Q: What does r²SCAN give for Nb3Fe8Ir (#160)?
A: The mean atoms-in-molecules (AIM) charge on Nb is 1.02 e, the mean atoms-in-molecules (AIM) charge on Fe is -0.23 e and the mean atoms-in-molecules (AIM) charge on Ir is -1.21 e.

Q: What does r²SCAN shifted to the HSE06 gap give for Al3BC3 (#194)?
A: The refractive index n (λ → ∞) is 2.43, the ε_∞ is 5.91, the refractive index at a wavelength of 589 nm is 2.53, the long-wavelength refractive-index anisotropy is 0.481, the birefringence at 589 nm is 0.569 and the reciprocal dispersive power is 19.

Q: What does r²SCAN give for La4ZrN4 (#164) (spin-paired calculation)?
A: The shear modulus G is 25.9 GPa and the E is 70.4 GPa.

Q: What does r²SCAN give for CuMg17(CN2)18 (#12)?
A: The heat of formation is -0.69 eV atom⁻¹.

Task: estimate the r²SCAN+rVV10 result for C9H6O4Zn (#14).
Answer: energy above hull (E_hull) 159 meV atom⁻¹, cohesive energy per atom 5.31 eV atom⁻¹ and density ρ 2.07 g/cm^3

Q: What does r²SCAN+rVV10 give for SrMgBiI (#166)?
A: The EFG tensor eigenvalue V_zz for Sr is 0.36 ×10²¹ V/m², the electric field gradient asymmetry η at the strontium nucleus is 0.00, the absolute value of eQV_zz/h at the strontium nucleus is 2.68 MHz, the highest zero-field quadrupole resonance frequency of the Sr nuclei is 0.446 MHz, the EFG tensor eigenvalue V_zz for Mg is -0.043 ×10²¹ V/m² and the electric field gradient asymmetry η at the magnesium nucleus is 0.00.

Task: estimate the r²SCAN+U and PBEsol+U result for MgCo2F6 (#146).
Answer: ε_∞ 2.39, phonon contribution to the static permittivity 2.92, refractive index (RI) 1.55, double refraction 0.010, reflectance in the transparent region below the gap 0.046 and electronic polarisability 8.30 Å³ per formula unit

Task: estimate the r²SCAN result for Sc2PdAl8 (#123).
Answer: absolute value of eQV_zz/h at the palladium nucleus 32.6 MHz and highest zero-field quadrupole resonance frequency of the Pd nuclei 9.79 MHz

Task: estimate the r²SCAN+U result for Rb2Li2PuO4 (#12).
Answer: mean atoms-in-molecules (AIM) charge on Rb 0.82 e, mean atoms-in-molecules (AIM) charge on Li 0.87 e, mean atoms-in-molecules (AIM) charge on Pu 2.32 e and mean atoms-in-molecules (AIM) charge on O -1.42 e

Task: estimate the PET-OMat-S (machine-learned potential) result for the (11-20) surface of MnNi3Ga2 (P-3m1) (8.1 Å film).
Answer: surface energy 1.41 J/m2

Task: estimate the r²SCAN+rVV10 result for C14H26Cl4Hg2N2O4P2S2 (#2).
Answer: energy above hull (E_hull) 142 meV atom⁻¹, cohesive energy per atom 4.15 eV atom⁻¹, density ρ 2.48 g/cm^3 and formation enthalpy with spin-orbit coupling -0.404 eV atom⁻¹

Q: What does r²SCAN+rVV10 shifted to the HSE06 gap give for C10H15Cl2CrO (P-1)?
A: The n(589 nm) at 14° from the b axis is 1.81, the n(589 nm) at 32° from c is 1.84 and the refractive index n at 32° from [100] (λ = 589 nm) is 1.90.

Q: What does r²SCAN give for Zr32CuC31 (#221) (spin-paired calculation)?
A: The heat of formation is -0.95 eV atom⁻¹.

Q: What does r²SCAN give for CaCu2Ge (#194)?
A: The average Bader volume of Ca is 14.7 Å3, the average Bader volume of Cu is 17.7 Å3 and the average Bader volume of Ge is 23.5 Å3.

Task: estimate the HSE06 result for ZnInGaTe2Se2 (#5).
Answer: calculated min. direct gap 1.76 eV, calculated electronic band gap E_g with SOC included 1.59 eV and calculated lowest direct bandgap including spin-orbit interaction 1.59 eV

Q: What does r²SCAN+U+rVV10 give for Fe2(C2O4)(HPO4)2·2H2O (P-1)?
A: The calculated band gap is 3.00 eV.